| Compound | Symmetry | Case | Functional | Remark | Result | observed |
|---|---|---|---|---|---|---|
| Dy2Au2In | P4/mbm | - | r2SCAN | - | G 35.1 GPa; Young modulus 93.3 GPa; Poisson's ratio (μ) 0.33; theoretical density 12 g cm⁻³; incompressibility K 91.6 GPa; universal anisotropy index (5G_V/GR + KV/KR − 6) 0.46 | - |
| Mo4CrMn3 | P4/mmm | +3% biaxial strain in the (001) plane, other dimensions held | r2SCAN | doubtful | density of states within about 0.2 eV of the Fermi energy 0.915 states/eV per atom; DOS spin polarization near EF 37.17 %; largest single-site spin moment (m_max) 3.078 μB; strain energy 26.80 meV atom⁻¹; average in-plane stress (tensile positive) 9.621 GPa | - |
| SrLaGaO4 | I4mm | V_Ga center, in the growth that favours it most | r2SCAN with HSE06 band edges | - | E_f(q = +3, EF = E_VBM) 2.04 eV; E_f(q = +1, EF = E_VBM) 3.24 eV; E_f(q = -1, EF = E_VBM) 6.09 eV; E_f(q = -2, EF = E_VBM) 7.10 eV; E_f(q = -3, EF = E_VBM) 9.01 eV | - |
| Zr6CrIn2 | P-62m | - | r2SCAN | - | zz component of the Cr electric-field-gradient tensor in its principal axis system 5.19 ×10²¹ V/m²; electric field gradient asymmetry η at the chromium nucleus 0.14; Cr NQCC (absolute value) 18.8 MHz; max. NQR freq. (Cr) 9.43 MHz; zz component of the In electric-field-gradient tensor in its principal axis system 17.3 ×10²¹ V/m²; electric field gradient asymmetry η at the indium nucleus 0.01 | - |
| TiMnP | Pnma | - | r2SCAN | - | bulk elastic modulus 165 GPa | - |
| GeBi4Se7 | P-3m1 | Pb_Bi center (site 2 of 2), 1 in 12 | vdW-DF2 | doubtful: it includes the strain energy of another functional's geometry | substitution energy E_sub 0.2 eV | - |
| ZnAl5 | P63/mmc | - | r2SCAN | - | principal plasma energy ratio ħω_p,mid/ħω_p,max 0.97; solar absorption efficiency of a flat surface 10 %; visible light transmission (VLT) at 10 nm film thickness 8 %; localized surface plasmon resonance quality factor −ε1/ε2 at 633 nm 2.14; 633 nm reflectivity 90 %; variation of reflectance R with polarisation at 633 nm 1 points | - |
| AlV3O9 | C2/c | - | GW (G₀W₀@r2SCAN) | - | computed min. direct gap 4.57 eV; renormalisation factor Z at the valence-band maximum 0.72; spectral weight of the quasiparticle peak at the CBM 0.73 | - |
| Ba3As2P | P-62m | - | r2SCAN | - | computed Eg 0.6 eV | - |
| Co2GaAl | P4/mmm | - | r2SCAN | - | zz component of the Co electric-field-gradient tensor in its principal axis system -1.25 ×10²¹ V/m²; electric field gradient asymmetry η at the cobalt nucleus 0.00; Co NQCC (absolute value) 12.7 MHz; max. NQR freq. (Co) 2.72 MHz; zz component of the Ga electric-field-gradient tensor in its principal axis system -0.45 ×10²¹ V/m²; electric field gradient asymmetry η at the gallium nucleus 0.00 | - |
| Fe2Ga2Ge3 | I4/mmm | - | r2SCAN | - | site magnetic moment (max.) 2.43 μB; magnetization 0.00 T; absolute spin polarisation at the Fermi level 0.00 %; lowest energy among non-FM spin configurations, referenced to FM -114 meV per magnetic atom | - |
| MoSSe | R3m | two-dimensional (2D) nanosheet, 1 layer | r2SCAN+D3(BJ) | - | cleaving energy 0.5 J m-2 | - |
| TiRh | Pmma | - | r2SCAN | - | Debye temperature (elastic) 362.7 K | TiRh (phase not stated): Debye temperature = 383 K (calorimetric) |
| amorphous Sb12In11Te77 | - | - | r2SCAN+rVV10 | a learned potential made the glass | static dielectric constant κ 49.2 | - |
| Ca2PCl | R-3m | - | GLLB-SC | - | electron effective mass m* 0.50 m_0 | - |
| Ca2Ni2Ga | C2/c | - | r2SCAN | - | zz component of the Ca electric-field-gradient tensor in its principal axis system 3.05 ×10²¹ V/m²; electric field gradient asymmetry η at the calcium nucleus 0.79; Ca NQCC (absolute value) 3.01 MHz; max. NQR freq. (Ca) 0.601 MHz; zz component of the Ni electric-field-gradient tensor in its principal axis system -3.36 ×10²¹ V/m²; electric field gradient asymmetry η at the nickel nucleus 0.58 | - |